LiBi (P4/mmm), compare: mixture; BEEF-vdW against the same mixture; energy in BEEF-vdW above the mixture of its competing phases 7 meV per atom
orthorhombic silylpotassium (Pnma), compare: mixture; BEEF-vdW against the same mixture (remark: relaxed again to a volume 12% larger than its try's); energy in BEEF-vdW above the mixture of its competing phases 15 meV per atom
cubic Ru2MgSb (Fm-3m), compare: mixture; BEEF-vdW against the same mixture; energy in BEEF-vdW above the mixture of its competing phases 23 meV per atom
trigonal PtRbCsGe (P3m1), compare: mixture; BEEF-vdW against the same mixture; energy in BEEF-vdW above the mixture of its competing phases 14 meV per atom